DFT results

r2SCAN gives NbPt8Al2 [C2/m] a volume of the unit cell (22 atoms) of 333.3 Å³.

PBEsol gives Au5CuNi3 [Fmm2, #42] a volume of the unit cell (Z = 4) of 511.7 Å³.

r2SCAN+rVV10 predicts that Li2CdSnSe4 [Pna2_1, #33] has a volume of the unit cell of 831.0 Å³ and a number of atoms in the cell of 32.

r2SCAN predicts that Na3Li2SrNbNiAs4 [P1, #1] has a volume of the unit cell (Z = 1) of 251.5 Å³.

r2SCAN gives L12 ScPt3 a volume of the unit cell of 63.20 Å³ and a number of formula units Z of 1.

PBE gives PdNi7Si8 [Pm, #6] a volume of the unit cell (Z = 1) of 201.5 Å³.

HSEsol predicts that Na2CdGeS4 [I-4] has a volume of the unit cell (16 atoms) of 389.8 Å³.

r2SCAN+rVV10 predicts that ThAsTe2 [Cmcm] has a volume of the unit cell of 459.5 Å³, a number of atoms in the cell of 16 and a volume per atom of 28.72 Å³.

PET-OMat-S (machine-learned potential) predicts that PtPdZn [I4mm] has a volume of the unit cell of 88.87 Å³ and a number of formula units Z of 2.

r2SCAN gives SrPt2Si2 [I4/mmm] a volume of the unit cell of 185.7 Å³ and a number of atoms in the cell of 10.

r2SCAN+D3(BJ) predicts that C6H9BF3NO [P2_1/c, #14] has a volume of the unit cell of 737.5 Å³, a number of atoms in the cell of 84 and a volume per atom of 8.780 Å³.

optB88-vdW predicts that CuPt-ordered Ga2PAs [R3m] has a volume of the unit cell (hexagonal axes) of 266.2 Å³, a number of atoms in the cell of 12 and a volume per atom of 22.18 Å³.